{"compound": "Sc2BiSbO8", "space_group": "Cmmm", "system": "(010) surface, 10.4 Å film", "method": "SevenNet-0 (machine-learned potential)", "E_surf [J m⁻²]": 0.50}
{"compound": "rhombohedral Ag2GeO6Te", "space_group": "R3", "system": "electron carriers", "method": "r2SCAN + spin-orbit coupling", "remark": "The undoped crystal's own electrons and holes change the coefficient by 10 μV/K or more up to 10¹⁸ per cm³ at 900 K, and the second set's often at heavier doping and lower temperature too. Those values hang on the gap, and on giving electrons and holes the same relaxation time. r2SCAN usually makes a gap too narrow. HSE06 gives these bands a gap of 1.97 eV", "largest ratio of power factor to scattering time at 300 K [×10¹⁰ W/(m K² s)]": 2.2, "largest ratio of power factor to scattering time at 600 K [×10¹⁰ W/(m K² s)]": 6.0, "largest ratio of power factor to scattering time at 900 K [×10¹⁰ W/(m K² s)]": 11}
{"compound": "orthorhombic MgO4SnZn", "space_group": "Imma", "method": "r2SCAN meta-GGA", "c-axis electron effective mass [mₑ]": 0.28, "electron effective mass along the a axis [mₑ]": 0.29, "conduction-band effective mass along b [mₑ]": 0.29}
{"compound": "monoclinic ErK3La2Se6", "space_group": "C2/m", "method": "r2SCAN+rVV10", "effective mass of electrons [mₑ]": 0.63}
{"compound": "Pb4SnS4Se", "space_group": "R-3m", "method": "PET-MAD-S 1.6 (machine-learned potential)", "modulus of rigidity (Hill average) [GPa]": 26.49, "Young's modulus (Voigt–Reuss–Hill average) [GPa]": 68.31, "elastic constant C11 [GPa]": 87.96, "elastic constant C12 [GPa]": 31.04, "elastic constant C13 [GPa]": 43.03, "elastic constant C33 [GPa]": 75.99}
{"compound": "tetragonal Cu5Pd2Pt", "space_group": "I4/mmm", "method": "r2SCAN meta-GGA", "shear modulus [GPa]": 53.5, "Young's modulus E [GPa]": 146, "Poisson's ratio": 0.37, "density [g cm⁻³]": 11.7, "bulk modulus B [GPa]": 181, "elastic anisotropy (universal index)": 3.0}
{"compound": "LiNbO3-type lithium metatantalate", "method": "r2SCAN meta-GGA", "formation energy per atom [eV atom⁻¹]": -2.95, "experiment": "formation enthalpy -1419.2 kJ/mol (hexagonal, 298 K)"}
{"compound": "MgRhSb", "space_group": "Pnma", "method": "r2SCAN meta-GGA", "D(E_F) with spin-orbit interaction [per eV per atom]": 0.54}
{"compound": "K3Au2", "space_group": "Immm", "method": "r2SCAN meta-GGA", "3p orbital population per K atom (occupied states)": 6.0, "centre of gravity of the occupied K 3p states with respect to the Fermi energy [eV]": -15.70, "5d orbital population per Au atom (occupied states)": 9.9, "centre of gravity of the occupied Au 5d states with respect to the Fermi energy [eV]": -4.02}
{"compound": "monoclinic NNiSe", "space_group": "P2_1/c", "method": "r2SCAN+rVV10", "N(E_F) [per eV per atom]": 0.41}
{"compound": "monoclinic C4H14CoN2O6P2", "space_group": "C2/c", "method": "r2SCAN+rVV10 shifted to the HSE06 gap", "direct absorption edge (α = 1 μm⁻¹) [eV]": 5.35, "calculated blueshift of the absorption onset from the bandgap [eV]": 0.00, "direct absorption edge (α = 10 μm⁻¹) [eV]": 7.92, "589 nm absorption coefficient due to k-conserving transitions [per μm]": 0.00, "ideal solar cell efficiency for a 0.5 μm thick absorber with direct absorption only [%]": 0.0}
{"compound": "monoclinic CuH4O12S2Tb2", "space_group": "P2_1/c", "system": "300 K", "method": "r2SCAN meta-GGA", "lattice thermal conductivity of a polycrystal with 100 nm grains [W m-1 K-1]": 1.8, "lattice thermal diffusivity α_L [mm²/s]": 0.91, "volumetric specific heat at constant volume [MJ/(m³ K)]": 2.41}
{"compound": "cubic C(111) on top of cubic Si(111), fit 2", "method": "r2SCAN+rVV10 with HSE06 band edges", "VBO (film relative to the substrate) [eV]": -0.890, "CBO (film relative to the substrate) [eV]": 3.30, "experiment": "C on Si: Schottky barrier for holes 0.45 eV (298 K, mechanically exfoliated graphene contact, p-type Si, approximate), Schottky barrier for electrons 0.55 eV (lightly doped n-type, diode saturation current)"}
{"compound": "trigonal Ag2CrF9Rb3", "space_group": "P-3m1", "method": "r2SCAN+U", "magnetization [T]": 0.19, "degree of spin polarisation at the Fermi energy [%]": -100}
{"compound": "YScZn2", "space_group": "P4/mmm", "method": "r2SCAN meta-GGA", "mean Bader charge on yttrium atoms [e]": 1.47, "mean Bader charge on scandium atoms [e]": 1.44, "mean Bader charge on zinc atoms [e]": -1.46}
{"compound": "rutile tin(IV) oxide", "system": "pair made of an Al-for-Sn substitution and a Zn-for-Sn substitution", "method": "PBE0", "remark": "the host may rearrange around Al_Sn–Zn_Sn(0); the host may rearrange around Al_Sn–Zn_Sn(-1)", "(−/0) defect level above the top of the valence band [eV]": 1.44}
{"compound": "orthorhombic Ga4IrLa", "space_group": "Cmcm", "method": "r2SCAN meta-GGA", "unscreened Drude ħω_p [eV]": 4.36, "lowest of the three principal unscreened plasma energies [eV]": 3.02, "energy of the lowest-lying plasmon [eV]": 14.31, "localized surface plasmon resonance quality factor −ε_1/ε_2 at 633 nm": 0.26, "solar energy absorption of an opaque layer [%]": 37, "T_vis of a 10 nm film [%]": 22}
{"compound": "RhPd6Au", "space_group": "P4/mmm", "method": "r2SCAN meta-GGA", "mean Bader charge on rhodium atoms [e]": 0.16, "mean Bader charge on palladium atoms [e]": 0.00, "mean Bader charge on gold atoms [e]": -0.19}
{"compound": "trigonal Ca2O3Sr", "space_group": "P-3m1", "system": "Ca vacancy", "method": "r2SCAN with HSE06 band edges", "(2−/−) defect level above the top of the valence band [eV]": 1.45, "(2−/−) defect level below the bottom of the conduction band [eV]": 3.56}
{"compound": "orthorhombic Ag2SnTe3", "space_group": "Imm2", "method": "r2SCAN+rVV10", "4d orbital population per Ag atom (occupied states)": 9.9, "centre of gravity of the occupied Ag 4d states with respect to the Fermi energy [eV]": -4.22, "5s orbital population per Sn atom (occupied states)": 1.4, "centre of gravity of the occupied Sn 5s states with respect to the Fermi energy [eV]": -8.34, "5p orbital population per Sn atom (occupied states)": 2.2, "5s orbital population per Te atom (occupied states)": 1.8}
{"compound": "orthorhombic Al6Ba5O14", "space_group": "Cmc2_1", "method": "an optimally tuned hybrid with spin-orbit coupling", "calculated bandgap energy [eV]": 6.66}
{"compound": "tetragonal P2Ru2Sr", "space_group": "I4/mmm", "method": "r2SCAN meta-GGA", "EFG tensor eigenvalue V_zz for Sr [×10²¹ V/m²]": -4.67, "asymmetry parameter of the electric field gradient at Sr": 0.00, "magnitude of e²qQ/h at the Sr site [MHz]": 34.5, "highest zero-field quadrupole resonance frequency of the Sr nuclei [MHz]": 5.74, "EFG tensor eigenvalue V_zz for Ru [×10²¹ V/m²]": 5.49, "asymmetry parameter of the electric field gradient at Ru": 0.00}
{"compound": "trigonal BiCuTe2", "space_group": "P3m1", "system": "temperature: 300, bands: hse06, carriers: holes, doping: 19", "method": "strained cells' stresses (r2SCAN)", "longitudinal modulus used as AMSET input [GPa]": 82}
{"compound": "cubic F6ScW", "space_group": "Fm-3m", "method": "DFT (PBEsol)", "DOS near E_F (about ±0.2 eV) [states/eV per atom]": 1.355, "modulus of rigidity (Hill average) [GPa]": 31.21, "Young's modulus (Voigt–Reuss–Hill average) [GPa]": 85.16, "elastic constant C11 [GPa]": 270.7, "elastic constant C12 [GPa]": 21.64, "elastic constant C44 [GPa]": 5.69}
{"compound": "monoclinic Ba(IO3)2·H2O", "space_group": "C2/c", "method": "r2SCAN meta-GGA", "r2SCAN high-frequency relative permittivity": 3.31}
{"compound": "CrH2C4PO4", "space_group": "Cmce", "method": "r2SCAN+rVV10", "m*_DOS (electrons) [mₑ]": 12, "effective DOS N_c (T = 300 K) [cm^-3]": 1.1e+21, "ΔE to next CB [eV]": 0.00, "effective mass of a hole (m*_h) [mₑ]": 8.0, "m_dh* [mₑ]": 8.4, "effective density of states in the valence band at 300 K [cm^-3]": 6.1e+20}
{"compound": "GdUH2I4", "space_group": "P-6m2", "method": "r2SCAN+rVV10", "electron mass m* in the basal (ab) plane [mₑ]": 1.3, "c-axis electron effective mass [mₑ]": 32}
{"compound": "tetragonal Al5PtTi", "space_group": "P4/mmm", "method": "DFT (PBEsol)", "min. optical phonon freq. at Γ (imag. as negative) [cm-1]": 127.9, "300 K lattice-scattering resistivity in the basal plane [uOhm cm]": 24.25, "c-axis electron-phonon resistivity at 300 K [uOhm cm]": 43.99, "EPC constant λ": 0.482, "electron MFP at 300 K [nm]": 5.588}
{"compound": "La7Ta3W4O30", "space_group": "P-1", "method": "r2SCAN meta-GGA", "m*_h (11° off [110]) [mₑ]": 3.8, "m*_h (13° off [1−10]) [mₑ]": 10, "hole effective mass at 6 degrees from the direction perpendicular to the ab plane [mₑ]": 20}
{"compound": "monoclinic Cd2LuO6Sb", "space_group": "C2/m", "method": "r2SCAN meta-GGA", "remark": "doubtful", "hole conductivity effective mass (directional harmonic mean) [mₑ]": 2.147}
{"compound": "orthorhombic Cr6P4U", "space_group": "Pmmn", "method": "r2SCAN meta-GGA", "unsigned on-site spin magnetic moment (U, w/ SOC) [μB]": 1.95}
{"compound": "hexagonal Co2Cu3Zr3", "space_group": "P-62m", "method": "r2SCAN meta-GGA", "bulk elastic modulus [GPa]": 130}